DFT results

compound & space group & method & real part of the dielectric function at 633 nm & imaginary permittivity ε″ at 633 nm \\
\hline
BaSrCa$_{2}$Ni & P4/mmm & r2SCAN & -5.9 & 11 \\